Calculated properties

* LaAuGa(001) surface (Imm2, #44), terminated by La over La and 2 Au and, on the other side, terminated by 2 Ga over 2 Au: r2SCAN meta-GGA mean surface energy γ 1.38 J/m^2, mean tensile surface stress τ (in-plane average) 0.6 N/m
* InTaSe₂(101̄0) surface (P6̄m2, #187), terminated by a half layer of InSe₂ over Ta: r2SCAN meta-GGA mean surface energy γ 0.70 J/m^2, mean tensile surface stress τ (in-plane average) 0.3 N/m
* LaAuZn₃(001) surface (Cmcm, #63), terminated by 2 Zn over LaAuZn and, on the other side, terminated by LaAuZn over 2 Zn: r2SCAN meta-GGA mean surface energy γ 1.12 J/m^2, mean tensile surface stress τ (in-plane average) 0.4 N/m
* MgRu₂O₆(0001) surface (P321, #150), terminated by 6 O (out of 9 O) over Mg₂Ru₃ and, on the other side, terminated by 3 O (out of 9 O) over MgRu₃, 9 O and Mg₂Ru₃: r2SCAN meta-GGA mean surface energy γ 1.51 J/m^2, mean tensile surface stress τ (in-plane average) -1.4 N/m
* La₃Gd₅O₁₂(011) surface (I2₁2₁2₁, #24), terminated by GdO₂ over O and 2 La and, on the other side, terminated by GdO₂ over LaGdO₂: r2SCAN meta-GGA mean surface energy γ 1.08 J/m^2, E − E_VBM of occupied surface states 0.22 eV, unoccupied surface-state depth (Ec − Ess) 0.59 eV, mean tensile surface stress τ (in-plane average) 0.3 N/m
* Ba5Sn3 (I4/mcm), (101) surface, ending in Ba over Ba and Sn and, on the other side, ending in Ba over Sn, Ba, Sn, Ba and Sn: r2SCAN meta-GGA mean surface energy γ 0.52 J/m^2, mean tensile surface stress τ (in-plane average) 0.4 N/m
* CrMn₂GeC(110) surface (I4/mcm, #140), terminated by Mn₂Ge₂ over Mn and, on the other side, terminated by Mn over Cr₂C₂: r2SCAN meta-GGA mean surface energy γ 1.42 J/m^2, mean tensile surface stress τ (in-plane average) 1.9 N/m
* Pa₃Sb₄(110) surface (I4̄3d, #220), terminated by a half layer of Pa over Sb: r²SCAN+rVV10 mean surface energy γ 1.27 J/m^2, mean tensile surface stress τ (in-plane average) 0.5 N/m
* FeCo2Ge2 (Pmma), (001) surface, ending in Ge over Co and, on the other side, ending in Ge over 2 Co: r2SCAN meta-GGA mean surface energy γ 1.48 J/m^2, mean tensile surface stress τ (in-plane average) 1.0 N/m
* Ti₃WIr₂(130) surface (Cmmm, #65), terminated by 3 Ti over WIr₂ and, on the other side, terminated by WIr₂ over 3 Ti: r2SCAN meta-GGA mean surface energy γ 3.22 J/m^2, mean tensile surface stress τ (in-plane average) 1.9 N/m
* Sc₄CON₂(001) surface (I4/mmm, #139), terminated by Sc₂CO over Sc₂N₂ and, on the other side, terminated by Sc₂N₂ over Sc₂CO: r2SCAN meta-GGA mean surface energy γ 1.33 J/m^2, mean tensile surface stress τ (in-plane average) 2.9 N/m
* La₂CuAl₇(001) surface (P4mm, #99), terminated by a half layer of La over Al, 2 Al and Cu and, on the other side, terminated by a half layer of La over Al, 2 Al and Al: r2SCAN meta-GGA mean surface energy γ 1.24 J/m^2, mean tensile surface stress τ (in-plane average) 0.9 N/m
* ScGa7N8 (Cm), (001) surface, ending in Ga2N2 over Ga2N2 and ScGaN2 and, on the other side, ending in Ga2N2 over ScGaN2: r2SCAN meta-GGA mean surface energy γ 1.76 J/m^2, E − E_VBM of occupied surface states 0.33 eV, unoccupied surface-state depth (Ec − Ess) 0.20 eV, mean tensile surface stress τ (in-plane average) -1.5 N/m
* NdFe₄Sb₁₂ skutterudite(111) surface, terminated by NdSb₃ (out of NdSb₆) over 3 Sb and, on the other side, terminated by 3 Sb (out of NdSb₆) over 3 Sb, 4 Fe, 3 Sb, NdSb₆ and 3 Sb: r2SCAN meta-GGA mean surface energy γ 0.84 J/m^2, mean tensile surface stress τ (in-plane average) 0.2 N/m
* ZnSnBi₂(101) surface (I4̄2d, #122), terminated by Bi over Zn and, on the other side, terminated by Zn over Bi: r²SCAN+rVV10 mean surface energy γ 0.57 J/m^2, mean tensile surface stress τ (in-plane average) 1.0 N/m
* ordered Hg₀.₈Cd₀.₂Te(101̄0) surface (P3m1, #156), terminated by Hg₅Te₅ over Hg₃Cd₂Te₅ and, on the other side, terminated by Hg₃Cd₂Te₅ over Hg₅Te₅: r²SCAN+rVV10 mean surface energy γ 0.24 J/m^2, mean tensile surface stress τ (in-plane average) 0.2 N/m
* WMoFeB₂(011) surface (Imm2, #44), terminated by a half layer of Fe over MoB and, on the other side, terminated by a half layer of Fe over WB: r2SCAN meta-GGA mean surface energy γ 3.53 J/m^2, mean tensile surface stress τ (in-plane average) 3.2 N/m
* Ba₂IrCuAl₄(100) surface (Amm2, #38), terminated by Al over BaIr and, on the other side, terminated by Al over BaCu: r2SCAN meta-GGA mean surface energy γ 0.99 J/m^2, mean tensile surface stress τ (in-plane average) 0.3 N/m
* MgPd₅As(001) surface (P4/mmm, #123), terminated by As over 2 Pd and, on the other side, terminated by 2 Pd over MgPd: r2SCAN meta-GGA mean surface energy γ 1.48 J/m^2, mean tensile surface stress τ (in-plane average) 1.4 N/m
* FeSi₆₄(110) surface (P4̄3m, #215), terminated by 16 Si over 16 Si and FeSi₁₆ and, on the other side, terminated by 16 Si over FeSi₁₆: r2SCAN meta-GGA mean surface energy γ 1.69 J/m^2, mean tensile surface stress τ (in-plane average) 0.4 N/m
* BiPtTeO₆(101̄3) surface (P3̄1c, #163), terminated by O over TeO₂ and, on the other side, terminated by O over PtO₂: r2SCAN meta-GGA mean surface energy γ 0.45 J/m^2, mean tensile surface stress τ (in-plane average) 1.4 N/m
* ordered Y₂AgGa₀.₅Al₀.₅(101̄1) surface (R3̄m, #166), terminated by Al over Y and, on the other side, terminated by Y over Ag, Y and Ga: r2SCAN meta-GGA mean surface energy γ 1.38 J/m^2, mean tensile surface stress τ (in-plane average) 0.7 N/m
* LiCaSi₂(100) surface (Pnma, #62), terminated by 2 Li over Ca and, on the other side, terminated by Ca over Si: r2SCAN meta-GGA mean surface energy γ 0.93 J/m^2, mean tensile surface stress τ (in-plane average) -0.3 N/m
* ZrNi₄Zn(111) surface (F4̄3m, #216), terminated by a half layer of Zn over Ni and, on the other side, terminated by a half layer of Zn over 3 Ni: r2SCAN meta-GGA mean surface energy γ 2.22 J/m^2, mean tensile surface stress τ (in-plane average) 1.7 N/m